Calculated properties

NdNaO$_2$ (I4$_1$/amd, No. 141) / DFT-PBE (remark: not the ground state; doubtful: the run may have ended in a false, metastable or unconverged electronic or spin state) / cell volume (16 atoms): 248.1 Å³
Mn2Al3Ga3 (C222) / PET-OMat-S (machine-learned potential) / volume of the conventional unit cell: 229.6 Å³ / number of formula units Z: 2